First-principles data

r²SCAN predicts that MgCd2Zn4Te7 [R3m] (-0.75% biaxial strain in the (0001) plane) has an out-of-plane strain normal to (0001) of 0.481 %.